With DFT (r2SCAN), we obtain for monoclinic Be11 C4 N2 in No. 12 a bulk modulus of 171 GPa.
With DFT-PBE, we obtain for a neutral O vacancy (VO) (site 3 of 3) in monoclinic tantalum pentoxide in No. 12 (28-site supercell, μ_O at the O-rich limit) a defect formation enthalpy ΔH<sub>f</sub> of 5.42 eV.